{"formula": "FeNi12Ge3", "sg": "Im-3m", "xc": "r2SCAN", "cell volume (Z = 2) [Å³]": 351.7, "volume per atom [Å³]": 10.99}
{"formula": "CaMgH4", "sg": "P4/mmm", "xc": "PBE", "volume of the conventional unit cell (Z = 1) [Å³]": 66.01}
{"formula": "HgSe (mercury(II) selenide)", "sg": "R3m", "xc": "SCAN+rVV10", "cell volume (hexagonal axes, Z = 9) [Å³]": 519.4, "volume per atom [Å³]": 28.86}
{"formula": "PdMnN2", "sg": "I-42d", "xc": "r2SCAN", "unit cell volume (Z = 4) [Å³]": 177.5}
{"formula": "Sn4PbGeSi2", "sg": "Cm", "xc": "rev-vdW-DF2", "cell volume (Z = 2) [Å³]": 490.1}
{"formula": "IrZrLiSi", "sg": "F-43m", "xc": "PBEsol", "unit cell volume [Å³]": 232.8, "number of formula units Z": 4}
{"formula": "wurtzite BeO", "sg": "P63mc", "xc": "MS-B86bl", "cell volume V (4 atoms) [Å³]": 28.17, "volume per atom [Å³]": 7.043}
{"formula": "Nb3TaS8", "sg": "Immm", "xc": "PBEsol", "volume of the conventional unit cell [Å³]": 474.4, "number of formula units Z": 2, "volume per atom [Å³]": 19.76}
{"formula": "cubic tin(IV) oxide", "sg": "Pa-3", "xc": "PBEsol", "unit-cell volume [Å³]": 133.6, "number of atoms in the cell": 12, "volume per atom [Å³]": 11.14}
{"formula": "MoV5Si2", "sg": "P-4m2", "xc": "PET-MAD-S 1.6 (machine-learned potential)", "cell volume (Z = 1) [Å³]": 104.8, "volume per atom [Å³]": 13.10}
{"formula": "Rh2Sn3Si", "sg": "Fmm2", "xc": "BEEF-vdW", "volume of the unit cell [Å³]": 457.6, "number of formula units Z": 4}
{"formula": "Ga2CaP2", "sg": "P6_3/mmc", "xc": "r²SCAN+rVV10", "volume of the conventional unit cell [Å³]": 207.2, "number of formula units Z": 2}
{"formula": "Ni2La", "sg": "P6/mmm", "xc": "CHGNet 0.3.0 (machine-learned potential)", "volume of the conventional unit cell (3 atoms) [Å³]": 56.56}
{"formula": "V2TaC", "sg": "Cmcm", "xc": "r2SCAN", "cell volume [Å³]": 189.3, "number of atoms in the cell": 16}
{"formula": "TiZr3Ba4O12", "sg": "P4/mmm", "xc": "PET-MAD-S 1.6 (machine-learned potential)", "conventional cell volume [Å³]": 286.7, "number of formula units Z": 1}
{"formula": "ZnPtNb4", "sg": "C2/m", "xc": "LDA", "unit-cell volume (Z = 2) [Å³]": 195.4}
{"formula": "CdSr2BaSb2O", "sg": "I4mm", "xc": "MACE-MPA-0 (machine-learned potential)", "unit cell volume (Z = 2) [Å³]": 430.5, "volume per atom [Å³]": 30.75}
{"formula": "Sn5Nb2", "sg": "P-1", "xc": "r2SCAN", "unit-cell volume [Å³]": 485.5, "number of atoms in the cell": 21}
{"formula": "Ga4Ca3Si2", "sg": "C2/m", "xc": "r2SCAN", "cell volume [Å³]": 395.1, "number of formula units Z": 2}
{"formula": "Pb(OH)At", "sg": "Pnma", "xc": "r2SCAN", "conventional cell volume (Z = 4) [Å³]": 372.2, "volume per atom [Å³]": 23.26}
{"formula": "SrBr2·H2O", "sg": "Pnma", "xc": "r²SCAN+rVV10", "unit cell volume (24 atoms) [Å³]": 444.0, "volume per atom [Å³]": 18.50}
{"formula": "GaCdAgTe3", "sg": "Cm", "xc": "HSEsol", "cell volume (Z = 2) [Å³]": 373.8}
{"formula": "Cu2La", "sg": "P6/mmm", "xc": "r²SCAN+SOC", "volume of the unit cell (Z = 1) [Å³]": 61.80}
{"formula": "Zr2Hf3CN4", "sg": "R3m", "xc": "PBE", "cell volume V (hexagonal axes) [Å³]": 362.1, "number of formula units Z": 3}
{"formula": "CrCuTeO6", "sg": "P312", "xc": "r²SCAN+U", "cell volume [Å³]": 94.23, "number of formula units Z": 1}
{"formula": "Ni3MnLu2Ge4", "sg": "C222", "xc": "PBEsol", "unit-cell volume (20 atoms) [Å³]": 304.2}
{"formula": "Cd6MgS7", "sg": "R3m", "xc": "PBEsol", "unit cell volume (hexagonal axes) [Å³]": 1028, "number of atoms in the cell": 42}
{"formula": "Sr2H3I", "sg": "P-3m1", "xc": "PET-OMat-S+D3(BJ) (machine-learned potential)", "cell volume [Å³]": 114.8, "number of atoms in the cell": 6}
{"formula": "Mg5S3Te2", "sg": "I-4m2", "xc": "PBEsol", "cell volume [Å³]": 536.0, "number of formula units Z": 2, "volume per atom [Å³]": 26.80}
{"formula": "La5AsTe3", "sg": "P6_3/mcm", "xc": "r2SCAN", "unit cell volume [Å³]": 549.0, "number of atoms in the cell": 18, "volume per atom [Å³]": 30.50}
{"formula": "RbLaTi2O6", "sg": "Amm2", "xc": "r2SCAN", "unit-cell volume (Z = 2) [Å³]": 245.8}
{"formula": "NaRb2SbF6", "sg": "Fm-3m", "xc": "r2SCAN", "cell volume [Å³]": 699.6, "number of atoms in the cell": 40}